{"formula": "TaB", "sg": "Cmcm", "case": "neutral Ta vacancy, Ta-rich", "xc": "r2SCAN meta-GGA", "unrelaxed formation energy E_f [eV]": 4.88, "change in total magnetic moment [Bohr magnetons]": 0.0}
{"formula": "a-ZnSnOx (Zn:Sn = 65:35)", "xc": "r2SCAN with HSE06's shift", "remark": "a learned potential made the glass", "real part of the refractive index at 633 nm": 2.069}
{"formula": "monoclinic Ca₃Ni₄Ga₂", "sg": "C2/m, #12", "xc": "r2SCAN meta-GGA", "C11 [GPa]": 100, "C12 [GPa]": 41.5, "C13 [GPa]": 42.4, "C22 [GPa]": 151, "C23 [GPa]": 61.5, "C33 [GPa]": 118}
{"formula": "hexagonal Ba₃Ta₆Si₄O₂₆", "sg": "P6̄2m, #189", "xc": "r2SCAN meta-GGA", "magnitude of e²qQ/h at the Ta site [MHz]": 1277, "frequency of the uppermost Ta NQR line [MHz]": 274, "Si-site Vzz [×10²¹ V/m²]": 0.24, "Si quadrupolar asymmetry parameter ηQ": 0.00}